crystal & space group & method & result \\
\hline
MgTiPdAu & F-43m & r2SCAN & unit cell volume (Z = 4) 261.9 Å³ \\
Zr-W compound Zr3W & Pm-3n & HSEsol+SOC & volume of the conventional unit cell 160.3 Å³; number of formula units Z 2 \\